- Ca₂AgGa₇ [No. 99]: r2SCAN worst-axis ρ0λ 147 ×10⁻¹⁶ Ω m²
- CaLaAu [No. 189]: r2SCAN worst-axis ρ0λ 27.6 ×10⁻¹⁶ Ω m², charge-current spin polarization Pj -1 %
- HfWCr [Imma]: r2SCAN worst-axis ρ0λ 18.2 ×10⁻¹⁶ Ω m²
- AuSn₃Se₂ [No. 139]: r2SCAN+rVV10 worst-axis ρ0λ 18.1 ×10⁻¹⁶ Ω m²